First-principles data

## Re2O7 (P212121)
revTPSS results
remark: it relaxed far from the starting structure
formation energy from the elements: -1.42 eV per atom
lab value: formation enthalpy -297 kcal/mol (298 K)

## CsVBr6 (F-43m)
GGA-PBEsol results
formation energy from the elements: -1.11 eV per atom

## trigonal Ga₂B₄As₃Sb₃ (#156), Al_B (site 3 of 4), 1 in every 12 substituted
SCAN results
remark: doubtful: it includes the strain energy of another functional's geometry
substitution energy E_sub: -0.01 eV

## hexagonal NbKTe₂ (#194)
r2SCAN+rVV10 results
formation energy from the elements: -0.78 eV per atom

## tetragonal RbReO₄ (rubidium perrhenate) (#88), (0 0 1) face, 16.2-Å-thick slab
HSE results
surface energy: 0.13 J/m^2

## beta-TaNO (#14), (1 0 0) face, 14.7-Å-thick slab
TASK results
E_vac − E_CBM: 4.41 eV

## normal spinel magnesium aluminum oxide
r²SCAN results
lowest zone-center optical phonon frequency (negative if imaginary): 270.2 cm-1
Tr(κL)/3 at 300 K: 37.88 W/mK
lattice thermal conductivity (κxx + κyy + κzz)/3 at 300 K with one isotope per element: 38.37 W/mK
lab value: thermal conductivity 0.15 W/(cm K) (spinel, single crystal, 298 K)

## triclinic Al₄Au₈Y (#2), neutral Au_Al, 26-atom supercell, elemental reference states
MACE-MPA-0 (machine-learned potential) results
formation energy: 0.77 eV

## Ba4Sb2O (I4mm)
r2SCAN and r2SCAN+rVV10 results
remark: signs depend on the cell's orientation
lattice-mediated part of the Pockels coefficient r33: -2.64 pm/V
lattice-mediated part of the Pockels coefficient r51: 3.15 pm/V
lattice-mediated part of the Pockels coefficient r13: 1.82 pm/V

## monoclinic Au₃PbO₆ (#12)
HSE results
computed E_gap: 0.37 eV

## monoclinic Hf₄SrTe₈ (#12)
r2SCAN+rVV10 results
electric field gradient (EFG) Vzz at strontium nuclei: -5.07 ×10²¹ V/m²
(Vxx − Vyy)/Vzz at the Sr site: 0.15
magnitude of CQ(Sr): 37.4 MHz
highest ν_NQR(Sr): 6.22 MHz

## tetragonal SnAgMg₆ (#123)
r²SCAN results
electrical resistivity at 300 K: 8.6 μΩ·cm

## triclinic W₂La₂O₉, temperature: 600 K
r²SCAN results
50% thermal conductivity accumulation frequency: 55 cm-1
90% thermal conductivity accumulation frequency: 413 cm-1

## SrAl2Te4 (I422)
r2SCAN+rVV10 results
NN Al–Te separation: 2.63 Å
NN Sr–Te separation: 3.50 Å

## hexagonal V₃Te₄ (#176)
r2SCAN+SOC results
electronic density of states near the Fermi level (within about 0.4 eV): 0.615 states/eV per atom

## hexagonal HfBeSi (#194), (112̄0) face, 7.4-Å-thick slab
LDA results
work function φ: 4.84 eV

## tetragonal ordered RhZn₀.₅Mg₀.₅ (#123)
MACE-MPA-0 (machine-learned potential) results
formation energy from the elements: -0.44 eV per atom

## Pd4AgTe (P21/m)
r²SCAN results
remark: metallic, and in good metals electrons carry most of the heat
K/G: 3.49
P-wave velocity VP: 3.71 km s⁻¹
transverse acoustic velocity: 1.69 km s⁻¹
average speed of sound: 1.90 km s⁻¹
Debye temperature (ΘD): 220 K
minimum lattice thermal conductivity: 0.59 W/mK

## rhombohedral ordered Ga₀.₂Al₀.₈N (#160), at p = 4 GPa
r²SCAN results
Tr(κL)/3 at 300 K: 153.1 W/mK
κL (⊥ c, 300 K): 194.7 W/mK
lattice thermal conductivity (κxx + κyy + κzz)/3 at 300 K with one isotope per element: 159.3 W/mK

## C2/m MgV2O6(10-1) on P4/nbm BaAl2Te4(100)
r2SCAN+rVV10 results
work of separation: 0.342 J/m^2
shortest interatomic distance across the interface: 2.74 Å
interface dipole barrier: -0.503 eV

## cubic InPt₄Ce (#216)
r²SCAN results
remark: metallic, and in good metals electrons carry most of the heat
K/G: 2.64
P-wave velocity VP: 4.15 km s⁻¹
transverse acoustic velocity: 2.08 km s⁻¹
average speed of sound: 2.34 km s⁻¹
Debye temperature (ΘD): 263 K
minimum lattice thermal conductivity: 0.66 W/mK

## tetragonal Pd₄Ag₄Ge (#139)
r²SCAN results
volume per atom: 15.9 Å³ per atom

## amorphous Ga2O3, interstitial N, mean over sites
HSE results
remark: this method failed its lab check; a learned potential made the glass
Hubbard correlation energy U_eff of the center with charge 0: 0.54 eV
Hubbard correlation energy U_eff of the center with charge -1: 0.39 eV
Hubbard correlation energy U_eff of the center with charge -2: -0.56 eV

## rhombohedral VGaMn₃Se₈ (#160), temperature: 300 K
r²SCAN results
50% thermal conductivity accumulation frequency: 29 cm-1
90% thermal conductivity accumulation frequency: 63 cm-1